r²SCAN+rVV10 with independent particles and G0W0's gap run on LiGaAs₄ [F222] finished: polarization-dependent absorption edge shift = 0.24 eV, ion-clamped dielectric constant within the independent-particle approximation (IPA) = 11.31, theoretical maximum solar cell efficiency for a film 30 nm thick = 7.8 %, optical absorption coefficient α at 589 nm = 0.00 per μm
r²SCAN+rVV10 run on TlBa₃US₆ [R-3c], at 600 K finished: ω at 50% κ_ph accumulation = 28 cm⁻¹, ω at 90% κ_ph accumulation = 117 cm⁻¹
r²SCAN+rVV10 run on Zr(0001) on KCl(001) (rock salt structure) (remark: this method failed a lab check: a work of adhesion's change between two substrates) finished: ideal work of separation (W_sep) = 0.480 J/m², min(W_sep, 2γ_metal) = 0.479 J/m², angle of contact = 139 degrees
r2SCAN meta-GGA run on CoNi₆Pd [P4/mmm] finished: magnetic polarization J = 0.87 T, spin polarisation P(E_F) = -70 %